Calculated properties

r2SCAN meta-GGA predicts that monoclinic O₃W [P2₁/c, monoclinic] has a unit cell volume (32 atoms) of 431.6 Å³.